Computed values

Within r²SCAN with HSE06 band edges, interstitial H in huntite (CaMg3(CO3)4) is found to have a (1+/1−) transition level above the valence band of 3.68 eV and a (1+/1−) transition level below the conduction band of 3.35 eV. Interstitial H in Y2ZnS4 (space group Pnma) was studied in r²SCAN with HSE06 band edges (remark: further charges may be stable), where its (1+/1−) transition level above the valence band equals 2.06 eV and its (1+/1−) transition level below the conduction band equals 1.32 eV. F on O's site in Al4SiO8 (space group C2/m) (site 4i at 0.16 0 0.21) was studied in HSE06, where its (1+/1−) transition level above the valence band equals 5.79 eV and its (1+/1−) transition level below the conduction band equals 0.84 eV. Te vacancy in MgCdTe2 (space group Pmc21) (site 2a at 0 0.16 0.63) was studied in DD-RSH-CAM (remark: further charges may be stable), where its (2+/0) transition level above the valence band equals 1.51 eV, its (2+/0) transition level below the conduction band equals 1.46 eV, its (0/2−) transition level above the valence band equals 2.55 eV and its (0/2−) transition level below the conduction band equals 0.42 eV. Li at the Zn position in Mg2HgZnSe4 (space group I-42m) was studied in HSE06, where its (1+/1−) transition level above the valence band equals 0.55 eV and its (1+/1−) transition level below the conduction band equals 1.58 eV. Cl at the C position next to vanadium at the Si position in 4H-SiC was studied in HSE06, where its acceptor ionization energy (0/1−) equals 2.80 eV and its (0/1−) acceptor level below the conduction band equals 0.34 eV. Within r²SCAN+rVV10 with HSE06 band edges, N at the S position in La4Bi2S9 (space group Pnma) (crystallographic site 4c, frac. coords. [0.44, 0.25, 0.21]) is found to have a (1+/1−) transition level above the valence band of 0.58 eV and a (1+/1−) transition level below the conduction band of 1.12 eV. The N vacancy in Mg2AsN3 (space group Cmc21) (Wyckoff position 8b at (0.15, 0.19, 0.41)) was studied in DD-RSH-CAM (remark: further charges may be stable), where its (3+/2+) triple donor level above the valence band equals 0.30 eV, its (3+/2+) triple donor level below the conduction band equals 4.65 eV, its (2+/1+) double donor level above the valence band equals 0.60 eV, its (2+/1+) double donor level below the conduction band equals 4.35 eV, its (1+/0) donor level above the valence band equals 4.11 eV and its donor ionization energy (1+/0) equals 0.85 eV.